CuCoRhIr (space group P3m1) by PBEsol (remark: without LO-TO splitting) => highest-frequency Γ mode without LO–TO splitting 297 cm⁻¹